burnt lime in P6₃/mmc, temperature: 300, bands: hse06, doping: 19 by r²SCAN's bands fitted to HSE06's (with spin-orbit coupling) => E_g used (HSE06+SOC, < 0 for band overlap) 5.17 eV